Formula & Space group & Case & experiment & Theory & Eg (PBE) [eV] \\
\hline
PtCu3 & Pm-3m & compare: elements & band gap 0 eV (ordered L1_2, metallic, no gap) & GGA-PBE & 0.00 \\